DFT results

r2SCAN meta-GGA run on PdAu2Pb2 (space group C2/c) finished: magnetic moment per formula unit = 0.00 μB